{"formula": "LaPd2Al4Si", "sg": "P4/nmm", "xc": "r2SCAN", "energy above the hull (EAH) [meV/atom]": 0.0, "cohesive energy E_c [eV/atom]": 4.69, "density of states at the Fermi energy [per eV per atom]": 0.38, "bare linear specific-heat coefficient γ_b [mJ/(mol K²)]": 7.20, "crystal density [g/cm^3]": 5.47}